Calculated properties

Calculations on the Liᵢ–In_{Si} center in diamond cubic Si with hybrid DFT (HSE06) yield an Eb (In_{Si}⁻¹ + Liᵢ⁺¹ -> (In_{Si}-Liᵢ)⁰, positive means attraction) of 0.56 eV.
Calculations on YHfRuAg [P4mm, no. 99] with DFT-PBEsol yield a formation energy from the elements of -0.4 eV/atom.
With DFT (r2SCAN), we obtain for HgCrIO₆ [P312, no. 149] an energy above hull (E_hull) of 46 meV/atom, a cohesive energy Ec of 3.40 eV/atom, a ρ_calc of 6.99 g/cc and a formation energy with SOC of -0.914 eV/atom.
Calculations on LaFe₂Co₂B [Cmm2, no. 35] with DFT (r2SCAN) yield a net spin moment of 0.0 Bohr magnetons per atom.
With hybrid DFT (HSE06), we obtain for a F_{O} center in BaAl₂Ge₂O₈ feldspar (site 8f at 0.05 0.12 0.99) a transition level (-1/+1) above Ev of 4.11 eV and a transition level (-1/+1) below Ec of 1.82 eV.
Calculations on NaBr₂F₈ [I422, no. 97] with DFT (r2SCAN) yield a net spin moment of 0.1 Bohr magnetons per atom.
With DFT-PBEsol, we obtain for GaAlAs₂ [Imm2, no. 44] a calculated band gap of 0.0 eV.
Calculations on a Sc_{Sr} center (6-fold site) in Sr₂Ta₂O₇ [Cmcm, no. 63] (25% Sc) with DFT (r2SCAN) yield a calculated widest DOS gap near the Fermi level EF of 3.238 eV and a calculated occupied-unoccupied gap of 0.000 eV. Experimentally, undoped Sr2Ta2O7 (Cmcm) has a band gap of 4.5 eV.
With DD-RSH-CAM, we obtain for a Zrᵢ center in Ba₂Zr₇O₁₆ [R-3, no. 148] (remark: further charges may be stable) a donor level (0/+1) above Ev of 5.51 eV and a donor level (0/+1) below Ec of 0.98 eV.
With a learned potential, on a structure that the potential relaxed and DFT didn't, we obtain for FeBe₃ [P6₃/mmc, no. 194] a volume of the MLFF-optimized structure without DFT optimization of 8.35 Å³ per atom, a ΔEf with both energy and relaxation from an ML potential instead of DFT of -0.113 eV/atom and an energy relative to competing phases from a machine-learning potential, on a geometry optimized with the potential but not with DFT of 60 meV/atom.
Calculations on a (001) slab of Ca₂PtRhO₆ [C2/m, no. 12] (outermost layer O, subsurface Rh, from the bulk band edges) with DFT (r2SCAN) yield an E_vac − E_CBM of 5.7 eV.
With DFT (r2SCAN), we obtain for Ca₂Pt₇AlAs₃ [I-4m2, no. 119] a Vzz at the Ca nucleus of 1.20 ×10²¹ V/m², an EFG asymmetry (Ca) of 0.68, an absolute value of the nuclear quadrupole coupling constant of calcium of 1.19 MHz, a max. NQR freq. (Ca) of 0.242 MHz, a Vzz at the Al nucleus of -0.29 ×10²¹ V/m² and an EFG asymmetry (Al) of 0.00.
Calculations on Na4Be(NH2)6 [Fdd2] with DFT (r2SCAN) yield a N 2p orbital occupancy per atom of 4.5, a N 2p-band center vs. VBM (occupied states) of -3.02 eV, a H 1s orbital occupancy per atom of 0.5 and a H 1s-band center vs. VBM (occupied states) of -5.80 eV.
Calculations on AuS3O9F3 [P21/c] with r2SCAN+rVV10 yield a Bader volume averaged over Au sites of 16.8 Å^3, a Bader volume averaged over S sites of 3.8 Å^3, a Bader volume averaged over O sites of 16.2 Å^3 and a Bader volume averaged over F sites of 15.2 Å^3.
Calculations on ScMn₂CP [Cmcm, no. 63] with DFT (r2SCAN) yield a volume per atom of 13 Å³ per atom.
With r2SCAN+rVV10, we obtain for amorphous Hf51Al24Sr16Ti9 oxide (remark: a learned potential made the glass) a volumetric mass density of 6.853 g/cc, a Young modulus of 121.807 GPa, a cation coordination number (mean) of 5.955, a mean bond distance of 2.138 Å and a ΔEf of -3.531 eV/atom.
Calculations on SnPb₅O₈ [P-1, no. 2] with r2SCAN+rVV10 yield a formation energy from the elements of -1.3 eV/atom.
With DFT (r2SCAN), we obtain for HfNb₃S₆ [P6₃22, no. 182] a volume per atom of 19 Å³ per atom.
Calculations on Rb₃Y₃SnS₈ [R-3m, no. 166] with r2SCAN+rVV10 yield a Vzz at the Rb nucleus of -7.24 ×10²¹ V/m², an EFG asymmetry (Rb) of 0.35, an absolute value of the nuclear quadrupole coupling constant of rubidium of 23.4 MHz, a max. NQR freq. (Rb) of 11.9 MHz, a Vzz at the Y nucleus of 3.67 ×10²¹ V/m² and an EFG asymmetry (Y) of 0.03.
With r2SCAN+rVV10, we obtain for the 1T-TaS₂–1L PdS₂ interface an unrelaxed work of adhesion of 0.280 J m-2, an interlayer spacing at the contact of 3.09 Å, a work function Φ of the contact of 5.19 eV and a vacuum level shift on adding the 2D layer of -0.0219 eV.
With r2SCAN+rVV10 with HSE06 band edges, we obtain for a film of monoclinic Al₂O₃(100) on tetragonal PbTiO₃(100) a valence band lineup (Al₂O₃ measured from PbTiO₃) of -1.23 eV and a conduction band lineup (Al₂O₃ measured from PbTiO₃) of 2.55 eV.
With DFT (r2SCAN), we obtain for SmCr₄Al₈ [I4/mmm, no. 139] a volume per atom of 16 Å³ per atom.
With r2SCAN+rVV10, we obtain for Y₅TeSe₅ [C2/m, no. 12] a hyperbolic bandwidth of 0.00 eV and an avg. Im ε_inter for λ from 800 to 2500 nm of 8.4.
Calculations on CaCrRhP₂ [I-4m2, no. 119] with r2SCAN+SOC yield a magnetocrystalline anisotropy constant of 0.24 MJ/m³ and a MAE of 0.12 meV per magnetic atom.